[r²SCAN] ZnCdGe₂As₄ (No. 82): cell volume V = 382.2 Å³, number of formula units Z = 2, volume per atom = 23.89 Å³
[HSE06] Al₂CuSe₃I (No. 8): unit cell volume (Z = 2) = 360.1 Å³
[r²SCAN+rVV10] CdHgSe₂ (No. 115): volume of the unit cell = 114.8 Å³, number of formula units Z = 1, volume per atom = 28.69 Å³
[PBE+rVV10L] NbTaP₂ (No. 187): unit-cell volume = 63.74 Å³, number of atoms in the cell = 4, volume per atom = 15.94 Å³
[r²SCAN+rVV10] Y₂NaKCl₈ (No. 10): unit cell volume = 344.2 Å³, number of formula units Z = 1
[r²SCAN+rVV10] DySiS₃ (No. 148): cell volume (hexagonal axes) = 704.1 Å³, number of formula units Z = 6
[PBEsol] Zr₃HfC₄ (No. 221): unit-cell volume = 100.6 Å³, number of atoms in the cell = 8
[r²SCAN] In₃Au₄Pd₂ (No. 15): cell volume = 656.8 Å³, number of atoms in the cell = 36
[r²SCAN] AlNi₆Si (No. 123): unit-cell volume (Z = 1) = 85.44 Å³
[PET-OMat-S (machine-learned potential)] W₅TiN₆ (No. 12): cell volume V (24 atoms) = 258.2 Å³, volume per atom = 10.76 Å³
[rev-vdW-DF2] SbH₄Br (No. 129): cell volume = 181.9 Å³, number of formula units Z = 2
[r²SCAN+D3(BJ)-ATM] SnMg₄SiO₈ (No. 216): unit cell volume (56 atoms) = 576.8 Å³, volume per atom = 10.30 Å³
[r²SCAN] CdMg₂TeSe₂ (No. 44): cell volume (12 atoms) = 350.9 Å³
[PBEsol] ZnAuTi (No. 194): cell volume V (Z = 2) = 94.70 Å³
[PBE] Al₂Ta₃Nb₃ (No. 25): unit cell volume = 140.9 Å³, number of formula units Z = 1, volume per atom = 17.62 Å³
[PBE] Sn₈CuAu (No. 21) (remark: doubtful: the k-mesh, or the interpolation on it, may be too coarse): conventional cell volume (20 atoms) = 509.5 Å³
[r²SCAN+rVV10] BeRbB₃O₆ (No. 146): volume of the unit cell (hexagonal axes) = 403.3 Å³, number of atoms in the cell = 33, volume per atom = 12.22 Å³
[r²SCANh] cesium tin iodide (No. 62) (remark: it relaxed far from the starting structure): cell volume V = 942.4 Å³, number of atoms in the cell = 20
[SevenNet-0 (machine-learned potential)] Bi₂AgF₈ (No. 12): unit cell volume (22 atoms) = 321.4 Å³
[PBE] HfV2 (P63/mmc): volume of the unit cell (12 atoms) = 195.4 Å³
[N12] GaCu₂Sr (No. 166): cell volume (hexagonal axes) = 245.8 Å³, number of formula units Z = 3, volume per atom = 20.48 Å³
[r²SCAN] NpBi₆O₁₂ (No. 148): unit cell volume (hexagonal axes) = 927.4 Å³, number of formula units Z = 3, volume per atom = 16.27 Å³
[PBEsol] FeMnLa₃Sb₃O₁₄ (No. 166): volume of the unit cell (hexagonal axes, 66 atoms) = 870.2 Å³
[r²SCAN+rVV10] PrKTe₄ (No. 125): unit-cell volume (Z = 2) = 420.0 Å³
[r²SCAN] ZnIr₄Nb₃ (No. 123): conventional cell volume (8 atoms) = 122.6 Å³
[r²SCAN] RuNi7Ge4 (P-3m1): volume of the conventional unit cell = 141.4 Å³, number of formula units Z = 1, volume per atom = 11.78 Å³
[PBE] InGaAsSb (R3m): unit cell volume (hexagonal axes, 12 atoms) = 357.3 Å³
[PBEsol] AlScGaInO₆ (No. 146): cell volume V (hexagonal axes) = 318.1 Å³, number of atoms in the cell = 30
[PET-OMat (a learned potential that was trained on PBE), at its own relaxed structure and not DFT's] copper(II) sulfate (No. 62): cell volume = 286.1 Å³, number of atoms in the cell = 24, volume per atom = 11.92 Å³
[PBE] 4H-germanium (No. 194): unit cell volume = 191.8 Å³, number of atoms in the cell = 8, volume per atom = 23.97 Å³
[LDA] Li₂NaKSe₂ (No. 99): conventional cell volume = 126.0 Å³, number of formula units Z = 1
[optB88-vdW] GeIn₂S₂Te₂ (No. 160): cell volume V (hexagonal axes, 21 atoms) = 569.3 Å³